Simulation summary

compound & symmetry & functional & remark & result \\
\hline
Mo2S3 & P21/m & r²SCAN & - & volume of the conventional unit cell 167.0 Å³; number of atoms in the cell 10 \\
FeGaSn & No. 216 & rSCAN & not the ground state; doubtful & volume of the conventional unit cell (12 atoms) 206.0 Å³ \\